Calculated properties

crystal & space group & system & functional & remark & result \\
\hline
InGa₄I₅ & Immm & - & r2SCAN+rVV10 & - & E_above_hull 116 meV/atom; cohesion energy 2.51 eV/atom; density 4.80 g/cm^3; ΔEf with SOC -0.292 eV/atom \\
α-As₂Se₃ & - & -2% uniaxial strain along [001] & r2SCAN+rVV10 & - & strain-induced change in total energy 2.572 meV/atom; uniaxial stress (tension positive) -1.557 GPa \\
Na₄Ru(NO₂)₆·H₂O & C2/c & - & r2SCAN & - & EFG tensor eigenvalue Vzz for Ru 3.07 ×10²¹ V/m²; Ru-site field-gradient asymmetry parameter 0.30; magnitude of e²qQ/h at the Ru site 34.1 MHz; highest nuclear quadrupole resonance frequency of ruthenium 10.1 MHz; EFG tensor eigenvalue Vzz for H 3.69 ×10²¹ V/m²; H-site field-gradient asymmetry parameter 0.10 \\
Li₂FeOsO₆ & R3 & - & HSE06 & - & calculated VBM–CBM gap 0.0 eV \\
NaNbO₃/AgTaO₃ heterostructure, pseudomorphic on AgTaO₃(001) & - & - & a dielectric-dependent hybrid + SOC & this method failed a lab check: barrier for electrons & conduction band offset (AgTaO₃ relative to NaNbO₃) 0.533 eV \\
amorphous O₆₀Ga₄₀ & - & Ga vacancy (V_Ga), mean over sites & HSE06 & this method missed its lab check; a learned potential made the glass; only 2 of 6 sites gave a value & vertical trap level above the valence band edge for q = -2 → -1 0.38 eV; EC − Et, vertical transition -2 → -1 3.38 eV \\
Mg5SSeTe3 & R3m & +0.8% uniaxial strain along [0001] & GW (G₀W₀@PBEsol) & - & calculated lowest direct bandgap 2.760 eV \\
MgRh₂Ga₂ & P4/mbm & - & r2SCAN & - & real part of the relative permittivity at 633 nm -3.5; dielectric loss factor ε″ at 633 nm wavelength 15 \\
WPd₂Pt & P4mm & - & r2SCAN & - & real part of the relative permittivity at 633 nm -5.4; dielectric loss factor ε″ at 633 nm wavelength 26 \\
Rb3SmHo2Te6 & C2/m & - & r2SCAN+rVV10 shifted to the HSE06 gap & - & n(0) 2.47; clamped-ion dielectric permittivity ε(∞) 6.11; index of refraction at 589 nm 2.76; birefringence in the long-wavelength limit 0.155; 589 nm birefringence 0.280; threshold energy for direct absorption of 1 per micrometer 2.86 eV \\
Ba5Mo2O10 & Cc & neutral O vacancy, site 4a at 0.43 0.43 0.36, O-rich & r2SCAN+U & - & total magnetic moment change ΔM 0.0 μB \\
K2TlAs & Pbcm & - & r2SCAN+rVV10 & - & opaque-surface solar absorptance α_sol 67 %; T_lum (film thickness 10 nm) 43 %; width of the hyperbolic frequency range 0.00 eV; average interband dielectric loss factor ε″ over the 800–2500 nm band 5.6 \\
W₂Ti & Cmcm & on the lattice of W2Mo & r2SCAN+SOC & - & calculated VBM–CBM gap 0.0 eV \\
KNH₂SO₃ & Pbcm & (100) facet, O termination above S, from the bulk band edges & HSE06 & - & surface ionization energy 9.0 eV \\
K₂CdTiO₄ & I4̄ & +1.12% shear strain between [001] and [110] & r2SCAN+D3(BJ)-ATM & - & calculated lowest direct bandgap 3.999 eV \\
BaCaZn & Cmcm & - & r2SCAN+rVV10 & - & elastic constant C11 27.6 GPa; elastic constant C12 10.5 GPa; elastic constant C13 15.7 GPa; elastic constant C22 21.1 GPa; elastic constant C23 11.4 GPa; elastic constant C33 31.8 GPa \\
Y3PdAl3Si2 & P-62m & (10-10) surface, 5.9 Å film & r2SCAN & - & work function φ 3.2 eV \\
RbC₃O₃ & C2/m & - & r2SCAN & - & heat of formation -1.0 eV/atom \\
SmCo₄B & P6/mmm & - & r2SCAN & - & total magnetic moment without the 4f contribution 4.4 μB per formula unit; non-4f contribution to the magnetisation 0.68 T; degree of spin polarisation at the Fermi energy in per cent (4f moments omitted) -29 \\
NaIn₂PuBr₆ & R3 & - & r2SCAN+rVV10 & - & effective mass of electrons in the (001) plane 34 m0; electron effective mass along [001] 21 m0 \\
CaPtSiGe₂ & I4mm & - & HISS & - & lowest zone-center optical phonon frequency (negative if imaginary) 110.8 cm⁻¹ \\
Rb3ZnSn4 & Pmmn & - & r2SCAN & - & 5p orbital population per Sn atom (occupied states) 3.0; occupied Sn 5p band center relative to the Fermi level -2.60 eV \\
cubic In₂O₃ & - & Hf–Hf defect pair (Hf_In–Hf_In) & HSE06 & - & complex binding energy for Hf_In¹⁺ + Hf_In¹⁺ ⇌ (Hf_In–Hf_In)²⁺ (positive = bound) -0.30 eV \\
GaCrO₃ & C2/c & - & r2SCAN+U shifted to the HSE06 gap & - & threshold energy for direct absorption of 1 per micrometer 4.77 eV; calculated onset–gap separation (E_onset − E_gap) 0.12 eV; threshold energy for direct absorption of 10 per micrometer 5.44 eV; α_dir(589 nm) 0.00 per μm; ideal PCE at 0.5 μm absorber thickness (direct transitions only) 0.0 % \\